Calculated properties

According to rev-vdW-DF2, MoReS4 (P-6m2) has a unit cell volume of 106.0 Å³ and a number of formula units Z of 1. According to BEEF-vdW, Sc3SiC (Pm-3m) has a volume of the conventional unit cell of 86.46 Å³, a number of formula units Z of 1 and a volume per atom of 17.29 Å³. At the GGA-PBEsol level, Ba2Ca2ZnCd (Pm) shows a cell volume of 228.8 Å³ and a number of formula units Z of 1. At the GGA-PBEsol level, InAl3Sb3As (P3m1) shows a unit cell volume (8 atoms) of 231.1 Å³. According to GGA-PBEsol, 413 MAX phase Ti4AlN3 has a conventional cell volume of 176.9 Å³ and a number of formula units Z of 2. According to GGA-PBEsol, AuAl (P21/m) has a conventional cell volume of 134.7 Å³, a number of atoms in the cell of 8 and a volume per atom of 16.84 Å³. According to GGA-PBEsol, TaNb5 (Cmmm) has a conventional cell volume (Z = 2) of 210.6 Å³ and a volume per atom of 17.55 Å³. At the GGA-PBEsol level, ScZr2Bi (Cmcm) shows a unit cell volume of 375.5 Å³ and a number of formula units Z of 4. According to r²SCAN, Zr10Ga2Cd3In (Fmm2) has a unit cell volume (64 atoms) of 1376 Å³. At the r²SCAN level, Na2BaH3Br (I4mm) shows a volume of the conventional unit cell of 283.1 Å³, a number of formula units Z of 2 and a volume per atom of 20.22 Å³. According to r2SCAN+rVV10, NiAs-type titanium monosulfide has a volume of the conventional unit cell (4 atoms) of 58.92 Å³. According to SevenNet-0 (machine-learned potential), KNi2TeSe (Cmcm) has a volume of the unit cell (Z = 4) of 460.9 Å³. At the r2SCAN+U level, BaV13O18 (P-1) shows a cell volume of 342.7 Å³ and a number of formula units Z of 1. At the GGA-PBE level, Al2AsSb (R3m) shows a conventional cell volume (hexagonal axes, 12 atoms) of 326.4 Å³. At the GGA-PBE level, Mn2Cu7P3 (P-3c1) shows a unit cell volume of 304.1 Å³, a number of atoms in the cell of 24 and a volume per atom of 12.67 Å³. According to r2SCAN+rVV10, Hf3TiC2Cl4 (P3m1) has a unit cell volume (10 atoms) of 171.6 Å³. According to r²SCAN, LiBeP (P4/nmm) has a cell volume V of 78.18 Å³ and a number of atoms in the cell of 6. At the r²SCAN level, Ca2Pt3 (Cmce) shows a cell volume (Z = 4) of 421.0 Å³. According to r²SCAN, ScPtAg (P21/m) has a cell volume of 107.7 Å³, a number of atoms in the cell of 6 and a volume per atom of 17.95 Å³. According to HSE, In2Al2PSb3 (R3m) has a conventional cell volume (hexagonal axes) of 712.3 Å³, a number of formula units Z of 3 and a volume per atom of 29.68 Å³. At the r²SCAN level, Ga4Al4AsPSb6 (Cm) shows a unit cell volume (32 atoms) of 875.7 Å³. According to optPBE-vdW, Zr4V4Sn3Ge (I4mm) has a unit cell volume of 460.7 Å³, a number of atoms in the cell of 24 and a volume per atom of 19.20 Å³. At the r2SCANh level, NaLaMg4Zn12N12 (P312) shows a unit cell volume (Z = 1) of 344.7 Å³. At the r2SCAN+rVV10 level, TlPbBr2Cl (Cmcm) shows a volume of the unit cell of 652.4 Å³ and a number of atoms in the cell of 20.